At the DFT (r2SCAN) level, La6IrO12 [R-3] (+1% biaxial strain in the (0001) plane) shows a magnetic moment of 0.2 μB/atom.